Simulation summary

[HSE06 with spin–orbit coupling] ScInO3 (space group R-3), holes: highest power factor normalised by the relaxation time at room temperature = 43 ×10¹⁰ W/(m K² s), highest power factor normalised by the relaxation time at 600 K = 55 ×10¹⁰ W/(m K² s), highest power factor normalised by the relaxation time at 900 K = 56 ×10¹⁰ W/(m K² s)
[HSE06 with spin–orbit coupling] ordered Hg0.5Cd0.5Te (space group Cm), electron transport: highest power factor normalised by the relaxation time at room temperature = 0.78 ×10¹⁰ W/(m K² s), highest power factor normalised by the relaxation time at 600 K = 2.2 ×10¹⁰ W/(m K² s), highest power factor normalised by the relaxation time at 900 K = 4.1 ×10¹⁰ W/(m K² s)
[r2SCAN with spin–orbit coupling] Cs2Pd3Se4 (space group Fmmm), electron transport (remark: The undoped crystal's own electrons and holes change the coefficient by 10 μV/K or more up to 10¹⁸ per cm³ at 900 K, and the second set's often at heavier doping and lower temperature too. Those values hang on the gap, and on giving electrons and holes the same relaxation time. r2SCAN usually makes a gap too narrow. HSE06 gives these bands a gap of 1.80 eV): highest power factor normalised by the relaxation time at room temperature = 23 ×10¹⁰ W/(m K² s), highest power factor normalised by the relaxation time at 600 K = 38 ×10¹⁰ W/(m K² s), highest power factor normalised by the relaxation time at 900 K = 41 ×10¹⁰ W/(m K² s)
[r2SCAN with spin–orbit coupling] RuAl2 (space group Fddd), holes (remark: The undoped crystal's own electrons and holes change the coefficient by 10 μV/K or more up to 10¹⁸ per cm³ at 300 K, up to 10¹⁹ at 600 K and up to 10¹⁹ at 900 K, and the second set's often at heavier doping and lower temperature too. Those values hang on the gap, and on giving electrons and holes the same relaxation time. HSE06 gives these bands a gap of 0.58 eV): highest power factor normalised by the relaxation time at room temperature = 2.4 ×10¹⁰ W/(m K² s), highest power factor normalised by the relaxation time at 600 K = 6.1 ×10¹⁰ W/(m K² s), highest power factor normalised by the relaxation time at 900 K = 13 ×10¹⁰ W/(m K² s)
[HSE06 with spin–orbit coupling] CuTaO3 (space group R-3), electron transport: highest power factor normalised by the relaxation time at room temperature = 34 ×10¹⁰ W/(m K² s), highest power factor normalised by the relaxation time at 600 K = 43 ×10¹⁰ W/(m K² s), highest power factor normalised by the relaxation time at 900 K = 43 ×10¹⁰ W/(m K² s)
[HSE06] KPrO2 (space group R-3m), holes: highest power factor normalised by the relaxation time at room temperature = 52 ×10¹⁰ W/(m K² s), highest power factor normalised by the relaxation time at 600 K = 60 ×10¹⁰ W/(m K² s), highest power factor normalised by the relaxation time at 900 K = 60 ×10¹⁰ W/(m K² s)
[r2SCAN with spin–orbit coupling] half-Heusler HfIrSb (space group F-43m), electrons: highest power factor normalised by the relaxation time at room temperature = 14 ×10¹⁰ W/(m K² s), highest power factor normalised by the relaxation time at 600 K = 45 ×10¹⁰ W/(m K² s), highest power factor normalised by the relaxation time at 900 K = 73 ×10¹⁰ W/(m K² s)
[HSE06 with spin–orbit coupling] CsGa7 (space group R-3m), electron transport: highest power factor normalised by the relaxation time at room temperature = 13 ×10¹⁰ W/(m K² s), highest power factor normalised by the relaxation time at 600 K = 24 ×10¹⁰ W/(m K² s), highest power factor normalised by the relaxation time at 900 K = 29 ×10¹⁰ W/(m K² s)
[r2SCAN with spin–orbit coupling] Li5NCl2 (space group R-3m), electron transport: highest power factor normalised by the relaxation time at room temperature = 9.5 ×10¹⁰ W/(m K² s), highest power factor normalised by the relaxation time at 600 K = 30 ×10¹⁰ W/(m K² s), highest power factor normalised by the relaxation time at 900 K = 54 ×10¹⁰ W/(m K² s)
[r2SCAN with spin–orbit coupling] SrNH (space group Pnma), electrons: highest power factor normalised by the relaxation time at room temperature = 10 ×10¹⁰ W/(m K² s), highest power factor normalised by the relaxation time at 600 K = 31 ×10¹⁰ W/(m K² s), highest power factor normalised by the relaxation time at 900 K = 60 ×10¹⁰ W/(m K² s)
[r2SCAN with spin–orbit coupling] Ca4BiAsO (space group I4mm), holes: highest power factor normalised by the relaxation time at room temperature = 3.7 ×10¹⁰ W/(m K² s), highest power factor normalised by the relaxation time at 600 K = 10 ×10¹⁰ W/(m K² s), highest power factor normalised by the relaxation time at 900 K = 20 ×10¹⁰ W/(m K² s)
[HSE06 with spin–orbit coupling] Mg2Al2Se5 (space group P-3m1), electron transport: (PF/τ)_max (300 K, abs(S) ≥ 100 μV/K) = 2.0 ×10¹⁰ W/(m K² s)
[r2SCAN with spin–orbit coupling] Sr6TeSe5 (space group C2/m), holes: highest power factor normalised by the relaxation time at room temperature = 6.2 ×10¹⁰ W/(m K² s), highest power factor normalised by the relaxation time at 600 K = 16 ×10¹⁰ W/(m K² s), highest power factor normalised by the relaxation time at 900 K = 24 ×10¹⁰ W/(m K² s)
[HSE06 with spin–orbit coupling] orthorhombic lanthanum gallate, electron transport: (PF/τ)_max (300 K, abs(S) ≥ 100 μV/K) = 2.8 ×10¹⁰ W/(m K² s), (PF/τ)_max (900 K, abs(S) ≥ 100 μV/K) = 15 ×10¹⁰ W/(m K² s)
[HSE06 with spin–orbit coupling] ordered Mg0.5Cd0.5GeP2 (space group I-4), holes: (PF/τ)_max (300 K, abs(S) ≥ 100 μV/K) = 12 ×10¹⁰ W/(m K² s)
[r2SCAN with spin–orbit coupling] TbO(OH) (space group P21/m), electrons: (PF/τ)_max (300 K, abs(S) ≥ 100 μV/K) = 2.8 ×10¹⁰ W/(m K² s), (PF/τ)_max (600 K, abs(S) ≥ 100 μV/K) = 7.8 ×10¹⁰ W/(m K² s)
[r2SCAN with spin–orbit coupling] ZnWN2 (space group P63mc), holes (remark: The undoped crystal's own electrons and holes change the coefficient by 10 μV/K or more up to 10¹⁹ per cm³ at 300 K, up to 10²⁰ at 600 K and up to 10²⁰ at 900 K, and the second set's often at heavier doping and lower temperature too. Those values, of which some even have their sign reversed, hang on the overlap, and on giving electrons and holes the same relaxation time. r2SCAN can close a real gap. HSE06 gives these bands a gap of 0.35 eV): highest power factor normalised by the relaxation time at 900 K = 12 ×10¹⁰ W/(m K² s)
[r2SCAN with spin–orbit coupling] Ba2Ti7O16 (space group R-3), electron transport (remark: The electrons are so heavy that they may hop rather than move in bands, which the calculation assumes): highest power factor normalised by the relaxation time at room temperature = 17 ×10¹⁰ W/(m K² s), highest power factor normalised by the relaxation time at 600 K = 23 ×10¹⁰ W/(m K² s)
[HSE06 with spin–orbit coupling] Na3Ca2TaO6 (space group Fddd), electrons: highest power factor normalised by the relaxation time at room temperature = 8.4 ×10¹⁰ W/(m K² s), highest power factor normalised by the relaxation time at 600 K = 18 ×10¹⁰ W/(m K² s), highest power factor normalised by the relaxation time at 900 K = 23 ×10¹⁰ W/(m K² s)
[r2SCAN with spin–orbit coupling] Cs3TbF6 (space group Fm-3m), holes: highest power factor normalised by the relaxation time at room temperature = 38 ×10¹⁰ W/(m K² s), highest power factor normalised by the relaxation time at 600 K = 71 ×10¹⁰ W/(m K² s), highest power factor normalised by the relaxation time at 900 K = 79 ×10¹⁰ W/(m K² s)
[r2SCAN with spin–orbit coupling] Ag2BeSnSe4 (space group I-4), electron transport (remark: The undoped crystal's own electrons and holes change the coefficient by 10 μV/K or more up to 10¹⁸ per cm³ at 900 K, and the second set's often at heavier doping and lower temperature too. Those values hang on the gap, and on giving electrons and holes the same relaxation time. r2SCAN usually makes a gap too narrow. HSE06 gives these bands a gap of 1.39 eV): (PF/τ)_max (300 K, abs(S) ≥ 100 μV/K) = 1.4 ×10¹⁰ W/(m K² s), (PF/τ)_max (600 K, abs(S) ≥ 100 μV/K) = 3.8 ×10¹⁰ W/(m K² s), (PF/τ)_max (900 K, abs(S) ≥ 100 μV/K) = 17 ×10¹⁰ W/(m K² s)
[r2SCAN with spin–orbit coupling] C12H8O14Sr2 (space group P-1), electrons (remark: The electrons are so heavy that they may hop rather than move in bands, which the calculation assumes): highest power factor normalised by the relaxation time at room temperature = 5.6 ×10¹⁰ W/(m K² s), highest power factor normalised by the relaxation time at 600 K = 3.9 ×10¹⁰ W/(m K² s), highest power factor normalised by the relaxation time at 900 K = 2.8 ×10¹⁰ W/(m K² s)
[HSE06 with spin–orbit coupling] SbS2 (space group C2/m), electrons: highest power factor normalised by the relaxation time at room temperature = 11 ×10¹⁰ W/(m K² s), highest power factor normalised by the relaxation time at 600 K = 21 ×10¹⁰ W/(m K² s), highest power factor normalised by the relaxation time at 900 K = 30 ×10¹⁰ W/(m K² s)
[r2SCAN with spin–orbit coupling] ZnMoN2 (space group P63/mmc), holes (remark: The undoped crystal's own electrons and holes change the coefficient by 10 μV/K or more up to 10¹⁹ per cm³ at 600 K and up to 10¹⁹ at 900 K, and the second set's often at heavier doping and lower temperature too. Those values, of which some even have their sign reversed, hang on the gap, and on giving electrons and holes the same relaxation time. r2SCAN usually makes a gap too narrow. HSE06 gives these bands a gap of 0.98 eV): highest power factor normalised by the relaxation time at room temperature = 3.6 ×10¹⁰ W/(m K² s), highest power factor normalised by the relaxation time at 600 K = 12 ×10¹⁰ W/(m K² s), highest power factor normalised by the relaxation time at 900 K = 21 ×10¹⁰ W/(m K² s)